Computed values

Within DFT (r2SCAN), Pb3Th2Si3O13 (P63) is found to have a D_calc of 7.61 g/cc and a cohesive energy of 6.21 eV/atom.
Co2AsO6 (P42/mnm) was studied in DFT-PBE, where its D_calc equals 5.86 g/cc, its energy relative to competing phases equals 1 meV per atom, its cohesive energy equals 4.54 eV/atom and its DOS at the Fermi level equals 0.39 per eV per atom.
Within r²SCAN+rVV10, KHf3Pd5 (P4/nmm) is found to have a D_calc of 10.13 g/cc, an energy relative to competing phases of 80 meV per atom, a cohesive energy of 5.43 eV/atom and a DOS at the Fermi level of 0.51 per eV per atom.
Within DFT-PBE, Nd3Ni2CuGa3 (P-62m) is found to have a D_calc of 7.73 g/cc, an energy relative to competing phases of 21 meV per atom and a DOS at the Fermi level of 0.69 per eV per atom.
BaSn3O4 (P-62c) was studied in DFT (r2SCAN), where its D_calc equals 5.93 g/cc, its energy relative to competing phases equals 33 meV per atom and its cohesive energy equals 4.75 eV/atom.
Pb4O3I2 (C222) was studied in DFT-PBE, where its D_calc equals 7.76 g/cc and its cohesive energy equals 3.58 eV/atom.
Within r²SCAN+U, NiAl(BO3)2 (P-1) is found to have a D_calc of 4.14 g/cc.
MoGeAs (C2/m) was studied in r²SCAN+rVV10, where its D_calc equals 8.07 g/cc, its energy relative to competing phases equals 51 meV per atom, its cohesive energy equals 4.56 eV/atom and its DOS at the Fermi level equals 0.11 per eV per atom.
Within r²SCAN+U, iron metagermanate (P1) is found to have a D_calc of 5.77 g/cc and an energy relative to competing phases of 20 meV per atom.
NdPtSb (P63mc) was studied in r²SCAN+rVV10, where its D_calc equals 10.63 g/cc, its energy relative to competing phases equals 26 meV per atom and its DOS at the Fermi level equals 0.24 per eV per atom.
ordered In0.5Ga0.5N (I-42d) was studied in DFT-PBEsol, where its D_calc equals 6.647 g/cc, its ⟨dNN⟩ equals 2.006 Å, its lattice parameter a equals 4.763 Å, its unit cell dimension c equals 9.362 Å and its average nearest-neighbor distance at the 4-coordinate In site equals 2.155 Å.
Within rev-vdW-DF2, RbGaBr3 (Fm-3m) is found to have a D_calc of 4.07 g/cc and an energy relative to competing phases of 81 meV per atom.
Ba2CuNiO4 (I-42m) was studied in DFT-PBE, where its D_calc equals 6.27 g/cc, its energy relative to competing phases equals 130 meV per atom, its cohesive energy equals 4.67 eV/atom and its DOS at the Fermi level equals 0.83 per eV per atom.
Within DFT-PBEsol, HfVP (I4/mmm) is found to have a D_calc of 9.82 g/cc and a DOS at the Fermi level of 0.63 per eV per atom.
Nb4NiP (P4/mcc) was studied in r²SCAN+rVV10, where its D_calc equals 8.24 g/cc, its energy relative to competing phases equals 59 meV per atom, its cohesive energy equals 6.43 eV/atom and its DOS at the Fermi level equals 0.72 per eV per atom.
BiAuTe (C2/c) was studied in r²SCAN+rVV10, where its D_calc equals 10.39 g/cc, its cohesive energy equals 3.08 eV/atom and its DOS at the Fermi level equals 0.022 per eV per atom.